Calculated properties

Formula, Space group, Functional, Result
KLaPdO3, C2/m, r²SCAN+rVV10, frequency of the lowest-lying optical mode 91 cm-1; max. Gamma-point phonon frequency (incl. LO/TO splitting) 700 cm-1; combined spectral width of the hyperbolic regions 387 cm-1
Hg3Ta2(SO4)F10, Fdd2, r²SCAN+rVV10, frequency of the lowest-lying optical mode 27 cm-1; max. Gamma-point phonon frequency (incl. LO/TO splitting) 1224 cm-1